Simulation summary

hexagonal Na3P [P63/mmc] was studied in CHGNet 0.3.0 (machine-learned potential), where its unit-cell volume (Z = 2) equals 188.8 Å³. Within rVV10, monoclinic C12H6Se6 [C2/c, #15] is found to have a unit-cell volume (Z = 4) of 1469 Å³ and a volume per atom of 15.30 Å³. Within DFT (r2SCAN), ScGa11Si36C36N12 [Cm] is found to have a unit cell volume of 2029 Å³ and a number of atoms in the cell of 192. tetragonal Ga4NiZn [I4/mcm, #140] was studied in r2SCAN+rVV10, where its volume of the unit cell equals 361.2 Å³ and its number of atoms in the cell equals 24. Within DFT (r2SCAN), AgScSnS4 [Imma] is found to have a volume of the conventional unit cell of 623.5 Å³ and a number of atoms in the cell of 28. Within revTPSS, CrFe3B2 [Fmm2] is found to have a volume of the unit cell (24 atoms) of 208.8 Å³ and a volume per atom of 8.700 Å³. cubic MoRuTi2 [Fm-3m, #225] was studied in vdW-DF3-opt1, where its volume of the conventional unit cell equals 235.9 Å³ and its number of atoms in the cell equals 16. rhombohedral O3ZnZr [R3c, #161] was studied in SevenNet-0 (machine-learned potential), where its unit-cell volume (hexagonal axes) equals 364.1 Å³, its number of formula units Z equals 6 and its volume per atom equals 12.14 Å³. hexagonal ClHNiO [P63mc, #186] was studied in SevenNet-0 (machine-learned potential), where its volume of the unit cell equals 106.4 Å³, its number of atoms in the cell equals 8 and its volume per atom equals 13.30 Å³. Sc2PAsO8 [Cmmm] was studied in DFT (PBEsol), where its conventional cell volume (24 atoms) equals 242.2 Å³. orthorhombic As4BaCaCd4 [Cmmm, #65] was studied in DFT (r2SCAN), where its volume of the conventional unit cell equals 509.9 Å³ and its number of formula units Z equals 2. monoclinic Br4NaORu [C2/m, #12] was studied in r2SCAN+rVV10, where its unit cell volume (14 atoms) equals 329.6 Å³. Within DFT (r2SCAN), Pd6Cu2Ga [Fmmm] is found to have a cell volume V of 504.4 Å³, a number of formula units Z of 4 and a volume per atom of 14.01 Å³. Within DFT (r2SCAN), triclinic P4PdSi4 [P1, #1] is found to have a volume of the unit cell (Z = 1) of 161.9 Å³. Within PET-OMat-S (machine-learned potential), monoclinic GePd2Pt2Si3 [Pm, #6] is found to have a unit cell volume of 124.8 Å³, a number of formula units Z of 1 and a volume per atom of 15.61 Å³. Within DFT (r2SCAN), hexagonal close-packed Zn is found to have a cell volume of 28.68 Å³, a number of atoms in the cell of 2 and a volume per atom of 14.34 Å³.